Calculated properties

Q: What does r2SCAN give for the (101) face of tetragonal Ce<sub>3</sub>Ga<sub>4</sub>Cl [I4/mcm, #140] (terminated by Cl over Ga and, on the other side, terminated by Ga over CeGa)?
A: The mean surface energy is 1.08 J/m² and the mean tensile surface stress averaged over directions is 0.9 N/m.